Computed values

Te2SeSO8 (space group Cm) / HLE16 / one-third of the trace of the high-frequency dielectric tensor 4.060 / orientationally averaged refractive index in the long-wavelength limit 2.015
copper zinc rhodium oxide (CuZnRhO4) (space group Imma) / r²SCAN / Js 0.31 T / P(EF) -100 %
C18H16BrNO4 (space group P21) / r2SCAN+rVV10 shifted to the HSE06 gap / E_onset (direct absorption, α = 1/μm) 4.56 eV / calculated E_onset − Eg 0.00 eV / E_onset (direct absorption, α = 10/μm) 4.56 eV / coefficient of direct absorption for 589 nm light 0.00 per μm / ideal solar conversion efficiency of a 0.5 micron thick PV cell without phonon-assisted absorption 0.0 %
intermetallic Y3NiGa3Sn2 (space group P-62m) / r²SCAN / bulk modulus K 73 GPa
Zn3AsCl3 (space group Pm) / optB88-vdW / ΔEf -0.9 eV per atom
Gd2CF2 (space group P-3m1), at 600 K / r²SCAN / lattice contribution to the thermal conductivity along a within one grain of size 100 nm 2.8 W/(m·K) / b-axis lattice thermal conductivity of a single 100 nm grain 2.8 W/(m·K) / κL along c in a single 100 nm grain 1.7 W/(m·K)
C16H16ClNO4 (space group Cc) / r2SCAN+rVV10 / conduction-band effective mass at 8° from the c axis 5.2 m0 / CB effective mass me* at 8° from the a* direction 31 m0
kermesite (Sb2OS2), N_O, 2i, frac. coords. 0.07 0.91 0.07, growth conditions minimizing the defect's E_form / r2SCAN+rVV10 with HSE06 band edges / defect formation energy at mid-gap 2.49 eV
Ca2W3O8 (space group Cm) / r2SCAN+U + spin-orbit coupling / intrinsic carrier conc. (T = 900 K) 3e+16 cm⁻³
lanthanum rhodium germanide (La2RhGe3) (space group P6/mmm), (20-21) surface plane / r²SCAN / vacuum work function 3.5 eV
lanthanum yttrium oxide (LaYO3) (space group P21/m) / r²SCAN / axial thermal expansivity (1/a)(da/dT) at room temperature 9.8 10⁻⁶/K / linear thermal expansion coefficient αb at room temperature 7.6 10⁻⁶/K / coefficient of thermal expansion (CTE) in the c direction at room temperature 10.4 10⁻⁶/K [observed: LaYO3 (Pnma): linear thermal expansion coefficient = 11.1 10⁻⁶/K (doped with 10 mol% Sr, dry air, dilatometry)]
thallium cobalt fluoride (TlCoF6) (space group R-3) / PBEsol / softest optical mode frequency at q = 0 (negative if unstable) 109.1 cm-1
Fd-3m LaNi2 (110)/Pnma Ca2Ge (011) stack / r2SCAN+rVV10 (remark: this method failed a lab check: work of separation) / W_sep 1.50 J/m2
Mg4RbAs2P (space group P4/mmm) / r2SCAN+rVV10 / mh* (ab plane) 1.2 m0 / effective hole mass along the crystallographic c axis 0.54 m0
NiMnSe4 (space group P2/m) / r2SCAN+rVV10 / plasma energy ħω_p 2.30 eV / RMS Fermi velocity 3.57 ×10⁵ m/s / product of electrical resistivity ρ and carrier mean free path λ 34.2 ×10⁻¹⁶ Ω m² / minimum plasma frequency 2.10 eV / ωp,max 2.40 eV / resistivity scaling figure of merit ρλ for the best axis 30.6 ×10⁻¹⁶ Ω m²
fergusonite NbYO4, Zr_Y / r2SCAN with HSE06 band edges (remark: further charges may be stable) / zero-phonon line for hole capture in charge state 0 4.24 eV / lattice reorganization energy λ (h⁺ capture, initial q = 0) 0.90 eV / mean phonon energy ħω for hole capture at q = 0 78 meV / lower bound on the electron–phonon coupling strength (Huang–Rhys S) for hole capture at defect charge 0 11.5 / classical energy barrier for hole capture by multiphonon emission at charge 0 3.12 eV / vertical emission energy for radiative hole capture by the 0 state 3.35 eV
ZnMg6S2Se5 (space group R3m) / r²SCAN / softest optical mode frequency at q = 0 (negative if unstable) 27.78 cm-1
intermetallic RhPtIn4 (space group P4/mmm) / r²SCAN / Im ε_inter at ħω = 0.5 eV 47 / Im ε_inter at ħω = 0.75 eV 31 / Im ε_inter at ħω = 1 eV 23 / Im ε_inter at ħω = 1.25 eV 14 / Im ε_inter at ħω = 1.5 eV 7.5 / Im ε_inter at ħω = 2 eV 5.9
Ge2TeS2 (space group Cc) / r2SCAN and r2SCAN+rVV10 (remark: signs depend on the cell's orientation) / electro-optical coefficient r23 -2.06 pm/V / electro-optical coefficient r51 -1.63 pm/V / electro-optical coefficient r42 -1.08 pm/V / electro-optical coefficient r33 -0.28 pm/V
calcium iron fluoride (CaFe3F9) (space group P21/m) / r2SCAN+U / second-order elastic constant C46 2.3 GPa
lithium uranium oxide (LiU2O6) (space group Pnn2) / HSE06 / calculated Eg^dir 2.96 eV
intermetallic Hf2MnPt (space group P4/mmm) / r²SCAN / hafnium electric field gradient (EFG) asymmetry parameter 0.00 / zz component of the Mn electric-field-gradient tensor in its principal axis system 1.85 ×10²¹ V/m² / manganese electric field gradient (EFG) asymmetry parameter 0.00
intermetallic SrCaPb (space group Pnma) / SevenNet-0 (machine-learned potential) / ΔEf -0.6 eV per atom
silver mercury aluminum selenide (AgHg2AlSe4) (space group I-42m), electrons / r2SCAN + spin-orbit coupling (remark: The undoped crystal's own electrons and holes change the coefficient by 10 μV/K or more up to 10¹⁸ per cm³ at 600 K and up to 10¹⁸ at 900 K, and the second set's often at heavier doping and lower temperature too. Those values hang on the gap, and on giving electrons and holes the same relaxation time. r2SCAN usually makes a gap too narrow. HSE06 gives these bands a gap of 0.93 eV) / 900 K Seebeck coefficient when doped to 1e+18 carriers per cubic centimeter -179 μV/K / 900 K Seebeck coefficient when doped to 1e+19 carriers per cubic centimeter -144 μV/K
Gd2SnAt2 (space group P-3m1) / r2SCAN+rVV10 / energy separation to the next valence band of the same spin 0.00 eV
zirconium cobalt arsenide (ZrCo6As4) (space group P-6m2) / r²SCAN / Zr 4d partial density of states at the Fermi level per eV per Zr atom 0.35 / Co 3d partial density of states at the Fermi level per eV per Co atom 0.41 / As 4s partial density of states at the Fermi level per eV per As atom 0.026 / As 4p partial density of states at the Fermi level per eV per As atom 0.14
sodium aluminum tungsten oxide (NaAlW2O8) (space group P-3m1), same cell size and shape as InAlW2O8 / PBEsol / strong-absorption onset (α = 10 μm⁻¹) 4.727 eV / optical reflectance for 589 nm light 10.45 % / real refractive index (589 nm) 1.955 / extinction coefficient at 589 nm 0.000 / real refractive index (193 nm) 2.016 / extinction coefficient at 193 nm 0.717 [observed: unstrained NaAlW2O8 (orthorhombic): refractive index = 1.702 (at 589 nm, greatest principal value)]
intermetallic Ca2InSn (space group Fm-3m) / r²SCAN / minimum Ca–In interatomic distance 3.33 Å / minimum Ca–Sn interatomic distance 3.33 Å
AlTaO4 (space group C2/m), N on O's site, site 4i at 0.36 0 0.3, in the growth that favours it most / r2SCAN with HSE06 band edges (remark: further charges may be stable) / defect formation energy at mid-gap 1.99 eV
FeCoGa (space group I4mm) / HSE06 / magnetic moment 1.5 μB/atom
potassium osmium fluoride (KOsF6) (space group R-3) / SevenNet-0 (machine-learned potential) / softest optical mode frequency at q = 0 (negative if unstable) 62.75 cm-1
Cu2YPrO2S2 (space group P4mm) / r2SCAN shifted to the HSE06 gap / n∞ 2.49 / clamped-ion dielectric permittivity ε(∞) 6.18 / real refractive index (589 nm) 2.63 / birefringence Δn at long wavelengths 0.113 / Δn at 589 nm 0.152 / E_onset (direct absorption, α = 1/μm) 2.76 eV